YCo2GeP in #107 by r²SCAN => average Bader volume of Y 14.4 Å3, average Bader volume of Co 12.5 Å3, average Bader volume of Ge 17.2 Å3, average Bader volume of P 17.1 Å3
TiTa2Cr in #123 by DFT-LDA => frequency of the lowest Γ-point optical mode (negative values denote imaginary frequencies) 74.40 1/cm
Nd3Ga3Ge2O10S3 in P-62c by PBE0 (remark: 4f levels left out) => computed bandgap 5.33 eV
CaLaPt in #38 by r²SCAN => width of the hyperbolic frequency range 0.00 eV, ⟨ε_2^inter⟩ (800–2500 nm) 26
K3ZnH5 in #140, holes by r2SCAN with spin–orbit coupling => thermopower at 600 K for a doping level of 1e+18 cm⁻³ 706 uV/K, thermopower at 600 K for a doping level of 1e+19 cm⁻³ 508 uV/K, thermopower at 600 K for a doping level of 1e+20 cm⁻³ 313 uV/K, thermopower at 600 K for a doping level of 1e+21 cm⁻³ 134 uV/K
distrontium cuprate in #71 by r²SCAN => D_calc 5.48 g/cc, E_hull (compound itself excluded from the hull) -32 meV atom⁻¹, cohesive energy E_c 4.99 eV per atom
Ba2PdBi3 in Pmm2 by r2SCAN+rVV10 => ħω_p (intraband, unscreened) 2.53 eV, unscreened plasma energy (minimum over polarisation directions) 2.15 eV, lowest volume plasmon energy E_p 11.31 eV, fraction of incident sunlight absorbed by an opaque specimen 54 %, VLT (10 nm film) 33 %, width of the hyperbolic frequency range 0.29 eV
K3Nd2SmSe6 in #12 by r2SCAN+rVV10 shifted to the HSE06 gap => static index of refraction (electronic only) 2.29, high-frequency dielectric constant 5.26, index of refraction at 589 nm 2.45, optical birefringence (λ → ∞) 0.138, optical anisotropy Δn (589 nm) 0.193, Abbe number (ν_d) 9.7
La4MgMo2O12 in #2 by HSE => high-frequency dielectric constant 4.44, refractive index (RI) 2.11, birefringence magnitude 0.059, below-bandgap Fresnel reflectance 0.127, electronic polarisability 33.1 Å³ per formula unit
Yb2IrGe2 in #12 by r²SCAN => magnetization M 0.14 Bohr magnetons per atom
Sc6In2B in #225 by r²SCAN => mean atomic volume 21.7 A^3/atom
Ag2CdGeS4 in I-4, +2.25% biaxial strain in the (001) plane by GGA-PBEsol (remark: without LO-TO splitting) => ω_max(Γ) 355 1/cm
ZnGeP2(100) (I-42d)/InGa3N4(010) (Cm) [wurtzite (11-20)] interface by r2SCAN+rVV10 => interface separation energy 1.56 J m-2, minimum interfacial distance 1.86 Å, interface dipole potential -0.63 eV
farringtonite-type cobalt phosphate by r2SCAN+U => Curie-Weiss temperature θ_CW -18 K; vs measured: Curie-Weiss temperature = -20 K (magnetic susceptibility)
1L-PtSTe/1L-MoTe2 by HSE06 with r2SCAN's spin-orbit shift => computed band gap E_g of MoTe2 1.367 eV, computed band gap E_g of PtSTe 1.230 eV
Ba2ScBiN6 in #123, [110] axis strained uniaxially by +0.8% by HSE => computed bandgap 0.00 eV
AlSiO3 in #162, C_O by r2SCAN with HSE06 band edges => (2+/+) defect level above the top of the valence band 0.56 eV, (2+/+) defect level below the bottom of the conduction band 6.25 eV, (+/0) defect level above the top of the valence band 1.63 eV, (+/0) defect level below the bottom of the conduction band 5.18 eV, (0/-) defect level above the top of the valence band 2.44 eV, (0/-) defect level below the bottom of the conduction band 4.37 eV
La8NiCu2 in C2/m by r²SCAN => elastic stiffness C44 17.9 GPa, elastic stiffness C55 6.7 GPa, elastic stiffness C66 22.8 GPa, elastic stiffness C15 2.4 GPa, elastic stiffness C25 0.4 GPa, elastic stiffness C35 -4.7 GPa
Ba8As5Te in #82 by r2SCAN+rVV10 => closest Ba–As contact distance 3.28 Å, closest Ba–Te contact distance 3.43 Å
nickel germanide(010) in #63, sites: 2 by the study of adsorption in the RPA (on RPBE's orbitals and structures) => RPA site energy difference for adsorbed H (atop minus most favorable other site) 0.00 eV, RPA site-preference energy of CO (top minus best other site) -0.46 eV
Sc2HfFe in #62 by r²SCAN => critical temperature for antiferromagnetic order 158 K, magnetic transition temperature from mean-field theory (MFT) 210 K, Curie-Weiss temperature θ_CW -62 K, spin wave (SW) bandwidth W_SW 86 meV, largest spin-wave velocity 31 km/s, lowest spin-wave speed c_min 13 km/s
MgV4O10 in #2, T = 300 K by r2SCAN+U => lattice thermal conductivity along the a axis 7.7 W/(m·K), b-axis lattice thermal conductivity 9.5 W/(m·K), lattice thermal conductivity along [001] 9.5 W/(m·K)
KAgMnCl6 in #149 by r²SCAN => formation energy per atom -1.28 eV per atom
cesium hexafluororhenate(IV) in #164, biaxial ε_∥ = -1.5%, (0001) plane by CHGNet 0.3.0 (machine-learned potential) => elastic strain energy 0.906 meV atom⁻¹, ⟨σ_∥⟩ (tension positive) -0.501 GPa